Simulation summary

Within r2SCAN meta-GGA, TlBr3 (Cccm, #66) is found to have a net magnetic moment of 0.00 μB per formula unit.
Within r²SCAN+rVV10, NaCdSb3 (Cmc2_1, #36) is found to have a net magnetic moment of 0.00 μB per formula unit.
Within r²SCAN+rVV10, YCuSn (P6_3mc, #186) is found to have a net magnetic moment of 0.00 μB per formula unit.
scheelite-type ZrSiO4 was studied in r2SCAN meta-GGA, where its net magnetic moment equals 0.00 μB per formula unit.
Within HSE06 hybrid DFT, YAgTe2 (P3m1, #156) is found to have a net magnetic moment of 0.00 μB per formula unit.
Within DFT (PBEsol), LaCo2As2 (I4/mmm, #139) is found to have a net magnetic moment of 1.65 μB per formula unit.
Within DFT (PBE), LaNi12B6 (R-3m, #166) is found to have a net magnetic moment of 0.00 μB per formula unit.
PuPd2Si2 (I4/mmm, #139) was studied in PBEsol+SOC (remark: not the ground state), where its net magnetic moment equals 4.67 μB per formula unit.
LuCu2Se2I (R-3m, #166) was studied in HSE06 hybrid DFT, where its net magnetic moment equals 0.00 μB per formula unit.
CoPd2Cu (P-6m2) was studied in r2SCAN meta-GGA, where its net magnetic moment equals 2.5 μB per formula unit.
Rb3AgO (Pm-3m) was studied in r2SCAN meta-GGA, where its net magnetic moment equals 0.00 μB per formula unit.
Zr6TiV3Ag2 (Cmcm, #63) was studied in DFT (PBEsol) (remark: not the ground state; doubtful: the run may have ended in a false, metastable or unconverged electronic or spin state), where its net magnetic moment equals 0.02 μB per formula unit.
Within r²SCAN+U+rVV10, TiCl3 (C2/m, #12) is found to have a net magnetic moment of 0.00 μB per formula unit.
LiSrP3O9 (P-1, #2) was studied in r²SCAN+rVV10, where its net magnetic moment equals 0.00 μB per formula unit.
Pd2PtH2 (Cmc21) was studied in r2SCAN meta-GGA, where its net magnetic moment equals 0.00 μB per formula unit.
Ni3PdAg (C2/c) was studied in DFT (PBEsol) (remark: doubtful: it relaxed to a cell whose proportions differ from the given one's by over 8%; another spin order may be lower), where its net magnetic moment equals 1.96 μB per formula unit.
Within r2SCAN meta-GGA, Y5Rh2 (C2/c) is found to have a net magnetic moment of 0.29 μB per formula unit.
Within r2SCAN meta-GGA, CoFe2Ni5 (Cmmm, #65) (remark: another spin order may be lower) is found to have a net magnetic moment of 11.05 μB per formula unit.
Ti9Cr4Co (P63/mmc) was studied in r2SCAN meta-GGA, where its net magnetic moment equals 2.42 μB per formula unit.
Mn5Co8Al3 (C2/m, #12) was studied in r2SCAN meta-GGA (remark: the magnetic order is undecided), where its net magnetic moment equals 0.00 μB per formula unit.
Within optB88-vdW, Fe2RhPd3Ni2 (Pmmm, #47) (remark: another spin order may be lower) is found to have a net magnetic moment of 9.18 μB per formula unit.
Within r2SCAN meta-GGA, Zr5Bi (Cmmm, #65) is found to have a net magnetic moment of 0.38 μB per formula unit.
Within r2SCAN meta-GGA, Ag3Sn2Si3P6 (I-43m) is found to have a net magnetic moment of 0.00 μB per formula unit.
Within r2SCAN meta-GGA, RbAgF3 (I4/mcm, #140) is found to have a net magnetic moment of 0.00 μB per formula unit.